[PBEsol] tetragonal intermetallic CaPdPtAu₄ [No. 119]: volume of the unit cell = 252.7 Å³, number of atoms in the cell = 14, volume per atom = 18.05 Å³
[r²SCAN+U+rVV10] monoclinic magnesium vanadium iodide Mg₅VI₁₂ [No. 12]: volume of the unit cell (36 atoms) = 1225 Å³